- FrKTe5 in No. 8: r2SCAN+rVV10 energy above hull 19 meV/atom, density 5.30 g/cm³, formation energy with spin-orbit coupling -0.613 eV/atom
- Y3Sc4S8 in No. 12: r2SCAN interband ε2 (3 eV) 0.88, interband ε2 (5 eV) 5.4
- Ba3InBi in No. 12: r2SCAN+rVV10 unscreened plasma energy of free electrons 1.64 eV, least unscreened plasma energy over polarisations 1.46 eV, lowest plasmon 9.04 eV, sunlight absorbed by an opaque piece 58 %, daylight through a 10 nm film 39 %, width of hyperbolic range 0.00 eV
- Ni9InGa2 in No. 123: r2SCAN with spin–orbit coupling spin magnetisation 0.24 T
- Sc2AsS in No. 166, spin-orbit: if heavy: r2SCAN with the coupling to phonons Sommerfeld coefficient γ in r2SCAN, with any correction for spin-orbit coupling 4.59 mJ/(mol K²)
- B5P2AsBiSb in No. 1: r2SCAN volume 14.7 Å³ per atom
- Na3Y2TiTe6 in No. 12: r2SCAN+rVV10 sizes of spin moments (with spin-orbit coupling, Ti) 0.93 μB
- Ba6Au5Bi in No. 71: r2SCAN field gradient Vzz (Bi) -5.42 ×10²¹ V/m², field gradient's asymmetry (Bi) 0.59, quadrupole coupling size (Bi) 55.3 MHz, highest NQR line (Bi) 8.96 MHz
- MnPt(101) on top of SiSe2(100): r2SCAN+rVV10 shortest distance across 2.33 Å, interface dipole 0.14 eV
- NiAl2O4 in P4122, at 600 K: r2SCAN+U lattice thermal conductivity (a) 14 W/(m K), lattice thermal conductivity (b) 14 W/(m K), lattice thermal conductivity (c) 16 W/(m K)
- (100)-oriented Cr3Al4 surface in No. 139, film thickness 4.5 Å: MVS (remark: doubtful) magnetic moment 0.96 μB per atom
- CsYFeS3 in No. 11: r2SCAN+rVV10 field gradient Vzz (Cs) -8.51 ×10²¹ V/m², field gradient's asymmetry (Cs) 0.59, quadrupole coupling size (Cs) 0.706 MHz, highest NQR line (Cs) 0.146 MHz, field gradient Vzz (Y) 3.51 ×10²¹ V/m², field gradient's asymmetry (Y) 0.32
- Mg3Hf2ZrN6 in No. 12: r2SCAN static dielectric constant 45.3
- GeSe in No. 166, at a temperature of 600 K: r2SCAN+rVV10 median speed (heat carriers along the worst direction) 1.3 km/s, median lifetime (heat carriers along the worst direction) 31 ps
- CuC2NH2Br in No. 2: r2SCAN with spin–orbit coupling (remark: The undoped crystal's own electrons and holes change the coefficient by 10 μV/K or more up to 10¹⁹ per cm³ at 900 K, and the second set's often at heavier doping and lower temperature too. Those values hang on the gap, and on giving electrons and holes the same relaxation time. r2SCAN usually makes a gap too narrow. HSE06 gives these bands a gap of 2.04 eV) undoped Seebeck coefficient with scattering by density of states (600 K) -392 μV/K, undoped Seebeck coefficient with scattering by density of states (900 K) -281 μV/K
- In3AsP2 in Cc, In vacancy, site 4a at 0.01 0.41 0.01: r2SCAN+rVV10 with HSE06 band edges zero phonon line (hole capture at charge -3) 0.76 eV, relaxation energy (hole capture at charge -3) 0.08 eV, emission peak if radiative (hole capture at charge -3) 0.68 eV, emission width at 300 K (hole capture at charge -3) 0.15 eV
- Sc2Zr2FeRuCo2 in No. 107, -1.2% biaxial strain parallel to (001): PBEsol lowest optical phonon at the zone centre (negative if imaginary) 123.1 cm⁻¹
- Ti2MoSn in No. 63: PBEsol lowest optical phonon at the zone centre (negative if imaginary) 98.24 cm⁻¹
- FeRuP in No. 129: r2SCAN absorption of a small sphere in water (400 to 700 nm) 12 μm²/μm³, absorption of a small sphere in water (700 to 1350 nm) 3.2 μm²/μm³
- Cs3SO4H in P-43m: HSE06 lowest optical phonon at the zone centre (negative if imaginary) 19.83 cm⁻¹
- MgTe in No. 136: r2SCAN and r2SCAN+rVV10 electronic permittivity 4.76, ionic permittivity 2.26, refractive index 2.18, birefringence 0.000, reflectance below the gap 0.138, electronic polarisability 9.23 Å³ per formula unit
- SrY2Mg in P4mm: r2SCAN volume 35.1 Å³ per atom
- Rh2WO6 in P42/mnm, (001) surface, 18.0 Å film: BLYP work function 4.06 eV
- Rb4U3O8(AsO4)2 in No. 11: r2SCAN field gradient Vzz (As) -7.96 ×10²¹ V/m², field gradient's asymmetry (As) 0.83, quadrupole coupling size (As) 59.8 MHz, highest NQR line (As) 33.2 MHz